DFT results

formula; space group; system; functional; remark; vacancy-induced Δμ_tot [μ_B]
SmAg2In; Fm-3m; neutral Sm vacancy; DFT-r2SCAN; 4f moments left out; 0.00